DFT results

orthorhombic LiTbO2 [Pnma, #62], electrons in the conduction band | r2SCAN+SOC | maximum PF/τ at 300 K: 9.2 ×10¹⁰ W/(m K² s) | maximum PF/τ at 600 K: 24 ×10¹⁰ W/(m K² s) | maximum PF/τ at 900 K: 43 ×10¹⁰ W/(m K² s)
antifluorite dimagnesium germanide, free holes | r2SCAN+SOC (remark: The undoped crystal's own electrons and holes change the coefficient by 10 μV/K or more up to 10¹⁹ per cm³ at 600 K and up to 10²⁰ at 900 K, and the second set's often at heavier doping and lower temperature too. Those values, of which some even have their sign reversed, hang on the gap, and on giving electrons and holes the same relaxation time. r2SCAN usually makes a gap too narrow. HSE06 gives these bands a gap of 0.44 eV) | maximum PF/τ at 300 K: 15 ×10¹⁰ W/(m K² s) | maximum PF/τ at 600 K: 47 ×10¹⁰ W/(m K² s) | maximum PF/τ at 900 K: 89 ×10¹⁰ W/(m K² s)
BaYCuSe3 [Cmcm], electrons | HSE06+SOC | maximum PF/τ at 300 K: 3.4 ×10¹⁰ W/(m K² s) | maximum PF/τ at 600 K: 9.6 ×10¹⁰ W/(m K² s) | maximum PF/τ at 900 K: 17 ×10¹⁰ W/(m K² s)
BaCu2SnS4 [C2], holes | r2SCAN+SOC (remark: The undoped crystal's own electrons and holes change the coefficient by 10 μV/K or more up to 10¹⁸ per cm³ at 900 K, and the second set's often at heavier doping and lower temperature too. Those values hang on the gap, and on giving electrons and holes the same relaxation time. r2SCAN usually makes a gap too narrow. HSE06 gives these bands a gap of 2.13 eV) | maximum PF/τ at 300 K: 15 ×10¹⁰ W/(m K² s) | maximum PF/τ at 600 K: 28 ×10¹⁰ W/(m K² s) | maximum PF/τ at 900 K: 35 ×10¹⁰ W/(m K² s)
monoclinic SrCaGeS4 [P21/m, #11], free holes | HSE06+SOC | maximum PF/τ at 300 K: 9.0 ×10¹⁰ W/(m K² s) | maximum PF/τ at 600 K: 19 ×10¹⁰ W/(m K² s) | maximum PF/τ at 900 K: 25 ×10¹⁰ W/(m K² s)
tetragonal MgZnSi2As4 [I-4, #82], free holes | r2SCAN+SOC | maximum PF/τ at 300 K: 10 ×10¹⁰ W/(m K² s) | maximum PF/τ at 600 K: 36 ×10¹⁰ W/(m K² s) | maximum PF/τ at 900 K: 62 ×10¹⁰ W/(m K² s)
monoclinic Ca5Si2N6 [C2/c, #15], electrons in the conduction band | r2SCAN+SOC | maximum PF/τ at 300 K: 7.2 ×10¹⁰ W/(m K² s) | maximum PF/τ at 600 K: 19 ×10¹⁰ W/(m K² s) | maximum PF/τ at 900 K: 27 ×10¹⁰ W/(m K² s)
orthorhombic Cd4Te3Se [Pmm2, #25], electrons in the conduction band | HSE06+SOC | maximum PF/τ at 300 K: 1.2 ×10¹⁰ W/(m K² s) | maximum PF/τ at 600 K: 3.4 ×10¹⁰ W/(m K² s) | maximum PF/τ at 900 K: 6.1 ×10¹⁰ W/(m K² s)